First-principles data

Calculations on PtRhNi (Cmcm) with r2SCAN yield an intraband plasma frequency of 6.19 eV, a root-mean-square Fermi velocity of 4.32 ×10⁵ m/s, a product of electrical resistivity ρ and carrier mean free path λ of 6.70 ×10⁻¹⁶ Ω m², a minimum plasma frequency of 5.27 eV, a ħω_p (max) of 6.75 eV and a ρλ product along the best axis of 5.60 ×10⁻¹⁶ Ω m².
Calculations on SnAgRbCl₆ (P312) (on the lattice of CsAgSnCl6) with PBEsol yield a wavenumber of the lowest-lying optical phonon at the Brillouin zone centre (negative if imaginary) of 25.98 cm-1.
Calculations on a Se atom occupying a Si site (Se_Si) in glassy SiO₂ with HSE06 (remark: this method missed its lab check; a learned potential made the glass; HSE06 spreads holes too much in silica; often inside a band) yield a standard deviation of the site distribution of vertical levels for the 0 to -1 transition, referenced to the valence band top of 0.29 eV.
Calculations on SnMn₂CaO₆ (R3) with r2SCAN+U yield an E_above_hull of 58 meV/atom, a theoretical density of 5.21 g cm⁻³ and an energy of formation including the spin-orbit interaction of -2.259 eV atom⁻¹.
Calculations on the (001) surface of BiMnSe₂Br (Pnma) (12.7 Å film) with PBEsol (remark: not the ground state) yield a valence band maximum below the vacuum level of 4.2 eV.
Calculations on Pt₂ZrS₃Se₃ (P3m1) with optB86b-vdW yield a DOS within ~0.2 eV of EF of 0.083 states/eV per atom.
Calculations on tetragonal Ni₂B(101) deposited on cubic CaO(100) with r2SCAN+rVV10 (remark: this method failed a lab check: work of separation) yield an interfacial work of separation of 1.52 J/m^2.
With r2SCAN, we obtain for InPd₃La₂Si₄ (P4̄m2) an ε″ (interband, 0.5 eV) of 46, an ε″ (interband, 0.75 eV) of 24, an ε″ (interband, 1 eV) of 18, an ε″ (interband, 1.25 eV) of 18, an ε″ (interband, 1.5 eV) of 18 and an ε″ (interband, 2 eV) of 16.